Simulation summary

r2SCAN+rVV10 gives a film of hexagonal Mg (0001) on Heusler Co2MnGe (111) a work per unit area to separate the interface into two free surfaces of 2.85 J m⁻², a d_min (film–substrate) of 2.53 Å and a contact potential difference Φ(Mg) − Φ(Co2MnGe) of -0.206 eV.

r2SCAN+rVV10 predicts that a film of hexagonal Ta4AlC3 (0001) on monoclinic Pt5Se4 (001) has a work per unit area to separate the interface into two free surfaces of 3.00 J m⁻², a d_min (film–substrate) of 2.57 Å and a contact potential difference Φ(Ta4AlC3) − Φ(Pt5Se4) of -0.481 eV.

r2SCAN+rVV10 predicts that P-4m2 Si3Ge(112) [diamond structure (110)] on F-43m SiC(110) has a work per unit area to separate the interface into two free surfaces of 3.29 J m⁻², a d_min (film–substrate) of 1.88 Å and an interface dipole of 0.18 eV.

r2SCAN+rVV10 gives a film of orthorhombic FeP2 (010) on rhombohedral GeSb2Te4 (0001) a work per unit area to separate the interface into two free surfaces of 0.32 J m⁻², a d_min (film–substrate) of 2.69 Å and an interface dipole of 0.84 eV.

r2SCAN+rVV10 predicts that a film of cubic LiCl (100) on hexagonal MoTe2 (0001), fit 2 has a work per unit area to separate the interface into two free surfaces of 0.232 J m⁻², a d_min (film–substrate) of 3.62 Å and an interface dipole of -0.146 eV.

r2SCAN+rVV10 gives Pmc21 ScAlN2(100) [wurtzite (11-20)] on P-3m1 SrMg2Sb2(10-11) a work per unit area to separate the interface into two free surfaces of 1.03 J m⁻², a d_min (film–substrate) of 2.06 Å and an interface dipole of -0.72 eV.

r2SCAN+rVV10 gives Fd-3m Si(110) on Pnma GdGaO3(001) a work per unit area to separate the interface into two free surfaces of 2.12 J m⁻², a d_min (film–substrate) of 1.65 Å and an interface dipole of 0.612 eV.

r2SCAN+rVV10 gives a film of Th3P4-type Th3Sb4 (110) on cubic Rb2PtCl6 (110) a work per unit area to separate the interface into two free surfaces of 1.02 J m⁻², a d_min (film–substrate) of 2.73 Å and an interface dipole of -1.17 eV.

r2SCAN+rVV10 predicts that a film of bcc Li (110) on rock-salt ErAs (100) has a work per unit area to separate the interface into two free surfaces of 1.27 J m⁻², a d_min (film–substrate) of 2.62 Å and a contact potential difference Φ(Li) − Φ(ErAs) of -0.862 eV.

r2SCAN+rVV10 gives a film of zinc-blende BeTe (110) on tetragonal BaTiO3 (100), fit 4 a work per unit area to separate the interface into two free surfaces of 0.659 J m⁻², a d_min (film–substrate) of 1.64 Å and an interface dipole of 1.01 eV.

r2SCAN+rVV10 gives a film of fcc Pt (111) on rhombohedral B13C2 (0001), fit 2 a work per unit area to separate the interface into two free surfaces of 4.47 J m⁻², a d_min (film–substrate) of 2.02 Å and a contact potential difference Φ(Pt) − Φ(B13C2) of 0.583 eV.

r2SCAN+rVV10 gives a film of cubic ZrN (100) on cubic RbCaF3 (110), fit 4 (remark: this method failed a lab check: work of separation) a work per unit area to separate the interface into two free surfaces of 0.853 J m⁻².

r2SCAN+rVV10 gives a film of hexagonal Nb2AlC (0001) on cubic TiN (100) a work per unit area to separate the interface into two free surfaces of 2.98 J m⁻², a d_min (film–substrate) of 2.21 Å and a contact potential difference Φ(Nb2AlC) − Φ(TiN) of 2.09 eV.

r2SCAN+rVV10 predicts that a film of tetragonal ZrO2 (101) on hexagonal WS2 (0001) has a work per unit area to separate the interface into two free surfaces of 0.349 J m⁻², a d_min (film–substrate) of 2.91 Å and an interface dipole of 0.0139 eV.

r2SCAN+rVV10 gives a film of cubic SnTe (111) on cubic K2O (111) a work per unit area to separate the interface into two free surfaces of 0.95 J m⁻², a d_min (film–substrate) of 2.06 Å and an interface dipole of 3.36 eV.

r2SCAN+rVV10 predicts that a film of tetragonal CuGaS2 (110) on cubic Si (110) has a work per unit area to separate the interface into two free surfaces of 2.15 J m⁻², a d_min (film–substrate) of 2.23 Å and an interface dipole of -0.189 eV.